{"compound": "Be3AlPBi2", "space_group": "P-6m2", "method": "SevenNet-0 (machine-learned potential)", "cell volume [Å³]": 139.1, "number of atoms in the cell": 7}
{"compound": "Pt2Ag3", "space_group": "I4/mmm, tetragonal", "method": "EAM (force field)", "cell volume [Å³]": 156.7, "number of formula units Z": 2}
{"compound": "Ti2Mo", "space_group": "I4/mmm, tetragonal", "method": "r²SCAN", "cell volume [Å³]": 99.12, "number of formula units Z": 2}
{"compound": "Pb3Ge5", "space_group": "C222, orthorhombic", "method": "LDA", "cell volume (Z = 2) [Å³]": 359.6, "volume per atom [Å³]": 22.48}
{"compound": "Na2SO4·H2O", "space_group": "Pmn21, orthorhombic", "method": "GGA-PBEsol", "cell volume [Å³]": 230.4, "number of formula units Z": 2}
{"compound": "Sc2Zr3TiNb2C8", "space_group": "C2/m", "method": "PET-OMAD-S (machine-learned potential)", "cell volume [Å³]": 375.2, "number of formula units Z": 2, "volume per atom [Å³]": 11.73}
{"compound": "Sn2S3Se", "space_group": "P3m1, trigonal", "method": "MACE-MPA-0+D3(BJ) (machine-learned potential)", "cell volume (12 atoms) [Å³]": 277.8}
{"compound": "In2GaAlSe4", "space_group": "C2, monoclinic", "method": "LDA", "cell volume [Å³]": 412.0, "number of formula units Z": 2}
{"compound": "MoW2Rh5", "space_group": "Amm2", "method": "r²SCAN", "cell volume (16 atoms) [Å³]": 228.8}
{"compound": "InAl2CNO", "space_group": "R-3m", "method": "MACE-MPA-0 (machine-learned potential)", "cell volume (hexagonal axes) [Å³]": 433.4, "number of formula units Z": 6}
{"compound": "rock-salt MnO", "space_group": "Fm-3m", "method": "rVV10", "cell volume (8 atoms) [Å³]": 87.92}
{"compound": "4H-ZnSe", "method": "SevenNet-l3i5+D3(BJ) (machine-learned potential)", "cell volume [Å³]": 182.1, "number of atoms in the cell": 8}